Compound; Symmetry; Theory; Result; experiment
Mo1 Se4 Te2 W2; P3m1, no. 156; HSE; "calculated least direct gap 1.25 eV; calculated band gap with spin-orbit coupling 1.06 eV; calculated least direct gap with spin-orbit coupling 1.06 eV"; -
C24H32O5; P1; HSE; "calculated least direct gap 4.58 eV; calculated band gap with spin-orbit coupling 4.58 eV"; -
Br5 Mg1 Mn1 Tl1; C2/c, no. 15; r²SCAN+U+rVV10; "calculated least direct gap 4.17 eV; calculated band gap with spin-orbit coupling 3.88 eV"; -
seligmannite (PbCuAsS3); -; r²SCAN; "calculated least direct gap 1.06 eV; calculated band gap with spin-orbit coupling 0.63 eV"; band gap 1.33 eV (295 K)